Y4Mg3Au10 in Cmce, orthorhombic by r²SCAN -> mean Bader atomic volume of yttrium 14.8 Å³, mean Bader atomic volume of magnesium 6.3 Å³, mean Bader atomic volume of gold 26.5 Å³
MgPd3As in C2/m, monoclinic by r²SCAN -> mean Bader atomic volume of magnesium 5.5 Å³, mean Bader atomic volume of palladium 18.1 Å³, mean Bader atomic volume of arsenic 18.3 Å³
MoMn2P in Cmcm by r²SCAN -> mean Bader atomic volume of molybdenum 15.3 Å³, mean Bader atomic volume of manganese 10.7 Å³, mean Bader atomic volume of phosphorus 14.8 Å³
Ca2OsIO6 in C2/m, monoclinic by r²SCAN -> mean Bader atomic volume of calcium 12.2 Å³, mean Bader atomic volume of osmium 9.4 Å³, mean Bader atomic volume of iodine 32.4 Å³, mean Bader atomic volume of oxygen 13.7 Å³
Mg3IrPt2 in Cmmm, orthorhombic by r²SCAN -> mean Bader atomic volume of magnesium 4.9 Å³, mean Bader atomic volume of iridium 25.5 Å³, mean Bader atomic volume of platinum 25.2 Å³
LuRhIn in Pnma by r²SCAN -> mean Bader atomic volume of lutetium 15.4 Å³, mean Bader atomic volume of rhodium 24.7 Å³, mean Bader atomic volume of indium 20.7 Å³
SrPd2SiAs in I4mm, tetragonal by r²SCAN -> mean Bader atomic volume of strontium 17.4 Å³, mean Bader atomic volume of palladium 19.8 Å³, mean Bader atomic volume of silicon 15.4 Å³, mean Bader atomic volume of arsenic 22.5 Å³
K4MnMo4O15 in P-3, trigonal by r2SCAN+U -> mean Bader atomic volume of potassium 19.5 Å³, mean Bader atomic volume of manganese 10.1 Å³, mean Bader atomic volume of molybdenum 10.4 Å³, mean Bader atomic volume of oxygen 16.7 Å³
La2Ag3AuGa4 in P-4m2, tetragonal by r²SCAN -> mean Bader atomic volume of lanthanum 23.2 Å³, mean Bader atomic volume of silver 22.2 Å³, mean Bader atomic volume of gold 25.1 Å³, mean Bader atomic volume of gallium 18.2 Å³
Y3NTe3 in Pnma, orthorhombic by r2SCAN+rVV10 -> mean Bader atomic volume of yttrium 15.9 Å³, mean Bader atomic volume of nitrogen 17.6 Å³, mean Bader atomic volume of tellurium 42.1 Å³
LiMgGa4 in P-6m2, hexagonal by r²SCAN -> mean Bader atomic volume of lithium 3.8 Å³, mean Bader atomic volume of magnesium 6.7 Å³, mean Bader atomic volume of gallium 24.0 Å³
Y2Ir3AuGa4 in P-4m2, tetragonal by r²SCAN -> mean Bader atomic volume of yttrium 15.4 Å³, mean Bader atomic volume of iridium 24.6 Å³, mean Bader atomic volume of gold 21.6 Å³, mean Bader atomic volume of gallium 13.8 Å³